DFT results

MoV3Ta2 in No. 166 | HSE12s | volume of the conventional unit cell (hexagonal axes): 273.6 Å³ | number of formula units Z: 3 | volume per atom: 15.20 Å³
NbTaHf2N4 in No. 25 | DFT (PBEsol) | cell volume: 86.83 Å³ | number of atoms in the cell: 8
BeHg2Te3 in No. 9 | DFT (r2SCAN) | unit cell volume: 729.8 Å³ | number of atoms in the cell: 24 | volume per atom: 30.41 Å³
MoTaSSe3 in No. 156 | PBE+D3(BJ) | unit-cell volume: 119.2 Å³ | number of formula units Z: 1 | volume per atom: 19.86 Å³
HfGe2SiO8 in No. 12 | DFT (PBEsol) | unit cell volume: 234.9 Å³ | number of formula units Z: 2 | volume per atom: 9.788 Å³
Ba2BiTaO6 in P4/mmm | DFT (PBEsol) | volume of the conventional unit cell: 157.6 Å³ | number of formula units Z: 1
CsZnF3 in Pm-3m | PBEsol+U | cell volume V (5 atoms): 72.12 Å³ | volume per atom: 14.42 Å³
In3Ge in No. 225 | DFT (PBEsol) | cell volume V (Z = 4): 378.4 Å³
Li2TaSbO6 in R-3 | DFT (PBE) | cell volume (hexagonal axes, Z = 3): 324.1 Å³ | volume per atom: 10.80 Å³
Mn2ZrWO8 in Cmmm | DFT (PBEsol) (remark: not the ground state) | cell volume (24 atoms): 271.5 Å³
PbSCNCl in No. 12 | DFT (r2SCAN) | cell volume V: 443.4 Å³ | number of atoms in the cell: 20 | volume per atom: 22.17 Å³
Al7InBiLa7O24 in No. 1 | r2SCANh | cell volume V (40 atoms): 450.0 Å³